La3Ni7Al2 (#166) was studied in DFT-r2SCAN, where its ΔHf equals -0.39 eV atom⁻¹. Within r2SCAN+U, Y2NiRhO6 (#14) is found to have a density of 6.43 g/cm^3. Within DFT-r2SCAN, Ba2Si2O5(OH)2·H2O (#43) is found to have an electronic band gap at the r2SCAN level without SOC of 5.48 eV. Within DFT-r2SCAN, MgMn2Au9 (P4/mmm) is found to have a n(Mn 3d) per atom summed over filled states of 5.4, an EF-referenced center of mass of the occupied Mn 3d partial DOS of -3.83 eV, a n(Au 5d) per atom summed over filled states of 9.7 and an EF-referenced center of mass of the occupied Au 5d partial DOS of -4.80 eV. MoB2 (P63/mmc) was studied in DFT-r2SCAN, where its average QTAIM charge of Mo equals 0.96 e and its average QTAIM charge of B equals -0.48 e. Within DFT-r2SCAN, Mg8TiSi3O16 (#6) is found to have a ⟨d⟩ from the Ti site to its 4 NNs of 1.809 angstrom. LaGa3 (P63/mmc) was studied in DFT-r2SCAN, where its ε2 at 0.5 eV excluding the intraband (Drude) term equals 40, its ε2 at 0.75 eV excluding the intraband (Drude) term equals 38, its ε2 at 1 eV excluding the intraband (Drude) term equals 43, its ε2 at 1.25 eV excluding the intraband (Drude) term equals 41, its ε2 at 1.5 eV excluding the intraband (Drude) term equals 48 and its ε2 at 2 eV excluding the intraband (Drude) term equals 27. TiFeSb (#131) was studied in DFT-r2SCAN, where its volume per atom equals 17.9 Å³ per atom. La2Ir3PdGa4 (#115) was studied in DFT-r2SCAN, where its plasma frequency equals 3.80 eV, its √⟨v_F²⟩ equals 4.32 ×10⁵ m/s, its ρ0 × λ equals 15.5 ×10⁻¹⁶ Ω m², its smallest principal plasma frequency equals 2.67 eV, its largest intraband plasma frequency equals 4.25 eV and its product of bulk resistivity and mean free path (ρ0λ) along the optimal axis equals 12.4 ×10⁻¹⁶ Ω m². Within optB86b-vdW, InF (indium(I) fluoride) (#160) is found to have a density of 5.18 g/cm^3. Within DFT-PBEsol, A15 Cr3Pt (Pm-3n) is found to have a lowest Γ-point phonon frequency excluding acoustic modes (imaginary reported as negative) of 86.54 cm-1. Within EAM (force field), MgCuAl4 (C2/m) is found to have a G_VRH of 24.74 GPa, a Young's modulus (Voigt–Reuss–Hill average) of 68.62 GPa, a Poisson's ratio νH in the Hill approximation of 0.387, a polycrystalline P-wave velocity of 6.413 km s⁻¹, a polycrystalline shear wave velocity of 2.755 km s⁻¹ and a Debye temperature (elastic) of 363.1 K. Within DFT-PBEsol, TaFe6Ga (#123) (uniaxial strain ∥ [001]: +3%, transverse dimensions constant) is found to have a mean NN distance of 2.510 angstrom, a shortest center-to-vertex distance in the Ta coordination polyhedron of 2.510 angstrom and a maximum distance from Ta to its first-shell neighbors of 2.703 angstrom. A neutral Pd vacancy in Zr6Pd7Ga16 (Fm-3m) was studied in DFT-r2SCAN, where its vacancy-induced Δμ_tot equals 0.00 Bohr magnetons. MnPt6Zn5 (#65) was studied in DFT-r2SCAN, where its density equals 15.05 g/cm^3, its energy above the convex hull of competing phases equals 7 meV atom⁻¹, its atomization energy per atom equals 4.37 eV atom⁻¹ and its density of states at the Fermi energy equals 0.24 per eV per atom. Within DFT-r2SCAN, YSc2MgIn4 (R-3m) is found to have a Re εr at 633 nm wavelength of -3.1 and an Im(ε) at 633 nm of 22. Within PET-OMat-S (machine-learned potential), InGa4PSb4 (#160) is found to have an elastic stiffness constant C44 of 23.35 GPa, a Poisson's ratio νH in the Hill approximation of 0.265, a Vickers hardness HV from an empirical formula of 3.761 GPa, a polycrystalline P-wave velocity of 3.891 km s⁻¹, a polycrystalline shear wave velocity of 2.201 km s⁻¹ and a Debye temperature (elastic) of 236.0 K. Within r2SCAN+rVV10, Pnma Mg2SiO4(100) on P63/mmc MoTe2(0001) is found to have a work of interfacial separation of 0.43 J/m^2, a minimum interfacial distance of 2.91 angstrom and an interfacial dipole of 0.21 eV. Within DFT-r2SCAN, TaNiP (#62) (remark: metallic, and in good metals electrons carry most of the heat) is found to have a ratio of bulk to shear moduli (K/G) of 2.35, a longitudinal speed of sound of 5.75 km s⁻¹, a transverse elastic wave velocity vt of 3.00 km s⁻¹, an average acoustic velocity of 3.35 km s⁻¹, a Debye temperature (ΘD) of 427 K and a κL,min of 1.2 W/m-K. Within MACE-MPA-0 (machine-learned potential), Ti3MoAl4 (C2) is found to have a lowest Γ-point phonon frequency excluding acoustic modes (imaginary reported as negative) of 70.73 cm-1. Ba2InNbO6 (barium indium niobate) (#123) was studied in DFT-r2SCAN, where its volume per atom equals 14.4 Å³ per atom. A (11-3)-oriented surface of ScHfB4 (#12) was studied in DFT-PBEsol, where its surface energy γ equals 3.05 J/m^2. AcF3 (actinium(III) fluoride) (#194) was studied in DFT-r2SCAN, where its magnetic moment equals 0.00 Bohr magnetons per atom. C6H6Se6 (#14) was studied in HSE06+D3(BJ) (remark: doubtful: it includes the strain energy of another functional's geometry), where its ΔHf equals 0.21 eV atom⁻¹.